First-principles data

antiperovskite Mn3GaC by DFT (LDA) (remark: other calculations of this phase find no net moment) => total spin moment 3.58 μB/formula unit
Mg2P2Se6 (No. 148) by r2SCAN+rVV10 => total spin moment 0.00 μB/formula unit
Ac2O2Te (No. 164) by r2SCAN+rVV10 => total spin moment 0.00 μB/formula unit
BaYbMg4P4 (P-3m1) by DFT (r2SCAN) => total spin moment 0.00 μB/formula unit
Co2Au3In2Bi (No. 25) by MGGAC (remark: another spin order may be lower) => total spin moment 3.27 μB/formula unit
Cu6Al5 (Cmmm) by DFT (r2SCAN) => total spin moment 0.00 μB/formula unit
Mn3Tl2Te6O18 (No. 2) by DFT (r2SCAN) (remark: another spin order may be lower) => total spin moment 4.99 μB/formula unit
Tl2Zr5Se8Br6 (No. 147) by r2SCAN+rVV10 => total spin moment 0.00 μB/formula unit
Zr2IrCu (No. 26) by DFT (r2SCAN) => total spin moment 0.00 μB/formula unit
Re2O5F (No. 123) by DFT-PBE => total spin moment 0.00 μB/formula unit
FeRuPtAu5 (No. 25) by DFT-PBEsol (remark: another spin order may be lower) => total spin moment 4.21 μB/formula unit
trimanganese carbide (No. 62) by DFT (r2SCAN) (remark: the magnetic order is undecided) => total spin moment 2.7 μB/formula unit
NaAgMoO4 (No. 74) by DFT (r2SCAN) => total spin moment 0.00 μB/formula unit
copper germanium sulfide (No. 36) by DFT (r2SCAN) => total spin moment 0.00 μB/formula unit
HfTaCAs (No. 187) by DFT-PBEsol => total spin moment 0.00 μB/formula unit
gallium borate (No. 15) by DFT-PBE => total spin moment 0.00 μB/formula unit
ErFeGa5 (No. 123) by DFT-PBEsol (remark: another spin order may be lower) => total spin moment 2.68 μB/formula unit
ReFeSi (No. 6) by DFT (r2SCAN) (remark: the magnetic order is undecided) => total spin moment 1.00 μB/formula unit
Sc14Ni3Ga3 (No. 137) by DFT (r2SCAN) => total spin moment 0.00 μB/formula unit
VCu3O6 (No. 36) by hybrid DFT (HSE06) (remark: other calculations of this phase find no net moment) => total spin moment 2.0 μB/formula unit
ZrVBr6 (P-31m) by optPBE-vdW => total spin moment 0.00 μB/formula unit
Ni3AlAg2Cu9 (Cm) by DFT-PBEsol => total spin moment 0.11 μB/formula unit
LiMnO2 (Pmmn) by PBE0 => total spin moment 0.00 μB/formula unit
K2IrOs3O12 (C2) by DFT (r2SCAN) => total spin moment 0.00 μB/formula unit
Fe3AlGe (Pm-3m) by DFT-PBEsol (remark: another spin order may be lower) => total spin moment 5.84 μB/formula unit
Ta3AlC (No. 221) by DFT (r2SCAN) (remark: the magnetic order is undecided) => total spin moment 1.14 μB/formula unit
Co7Al (Fm-3m) by hybrid DFT (HSE06) => total spin moment 11.37 μB/formula unit
Ti2V6C5 (No. 166) by DFT-PBE => total spin moment 0.00 μB/formula unit
scrutinyite-type tin dioxide by DFT-PBE => total spin moment 0.00 μB/formula unit
CoPt3O6 (Cmmm) by r2SCAN+U+rVV10 => total spin moment 0.00 μB/formula unit
Co4Mn3WP4 (No. 6) by DFT-PBE (remark: another spin order may be lower) => total spin moment 10.11 μB/formula unit
CaHf3S6F2 (No. 166) by r2SCAN+rVV10 => total spin moment 0.00 μB/formula unit